Bi10O12(SeO4)3 (space group C2) was studied in r²SCAN, where its upper-bound estimate of the polarization reversal barrier E<sub>b</sub> equals 89.0 meV per atom, its polar double-well depth (upper bound) equals 89.0 meV per atom, its upper bound on the theoretical polarization switching field equals 149 MV/cm and its nonpolar reference energy per atom above the polar state equals 89.0 meV per atom.
Within r2SCAN+U, Cr4OF11 (space group P1) is found to have an upper-bound estimate of the polarization reversal barrier E<sub>b</sub> of 57.0 meV per atom.
Ag<sub>2</sub>O<sub>3</sub> (disilver trioxide) (space group No. 43) was studied in r²SCAN, where its upper-bound estimate of the polarization reversal barrier E<sub>b</sub> equals 99.9 meV per atom, its polar double-well depth (upper bound) equals 81.2 meV per atom and its nonpolar reference energy per atom above the polar state equals 81.2 meV per atom.
Ta<sub>2</sub>O<sub>5</sub> (tantalum(V) oxide) (space group No. 5) was studied in r²SCAN, where its upper-bound estimate of the polarization reversal barrier E<sub>b</sub> equals 84.8 meV per atom, its polar double-well depth (upper bound) equals 84.8 meV per atom and its nonpolar reference energy per atom above the polar state equals 84.8 meV per atom.